Simulation summary

1. PaNpO₆ [#139]: r²SCAN energy above the ground-state hull 91 meV/atom, cohesive energy 6.55 eV per atom, density 6.32 g/cm³, heat of formation with spin-orbit effects included -3.132 eV per atom